Simulation summary

Within r²SCAN+rVV10, Tl3Ca2Cl7 (Cmmm) is found to have an E_hull of 81 meV/atom, an atomization energy per atom of 3.67 eV per atom, a crystallographic density D_x of 4.47 g/cm3 and a heat of formation with spin-orbit effects included of -1.898 eV per atom.
Within r²SCAN+rVV10, PbHg2Cl6 (P-1) is found to have an E_hull of 50 meV/atom, an atomization energy per atom of 2.39 eV per atom, a crystallographic density D_x of 5.41 g/cm3 and a heat of formation with spin-orbit effects included of -0.962 eV per atom.